Calculated properties

Task: estimate the DFT-r2SCAN result for a Cu_i center in Hf2Si2N2O5 glass (mean over sites, Fermi level at the valence band's top, against fcc Cu) (remark: the same calculation in HSE06 failed its lab check in oxides; a learned potential made the glass).
Answer: defect formation energy E_f in the +3 charge state -0.75 eV, defect formation energy E_f in the +2 charge state -0.80 eV, defect formation energy E_f in the +1 charge state -0.42 eV, defect formation energy E_f in the 0 charge state 2.27 eV and defect formation energy E_f in the -1 charge state 4.72 eV

Task: estimate the DFT-r2SCAN result for a Cl_O center in Al2O3 glass (mean over sites, Fermi level at the valence band's top, against Cl2 molecules and O2 molecules) (remark: the same calculation in HSE06 failed its lab check; a learned potential made the glass).
Answer: defect formation energy E_f in the +1 charge state 1.32 eV, defect formation energy E_f in the 0 charge state 5.50 eV and defect formation energy E_f in the -1 charge state 9.21 eV